Within PBEsol+D3(BJ), MgCdZn2TeS3 (Cm) (remark: doubtful: it includes the strain energy of another functional's geometry) is found to have an enthalpy of mixing ΔH_mix from the Cm end members MgCdZn2S4 and MgCdZn2Te4 of 29.66 meV per atom.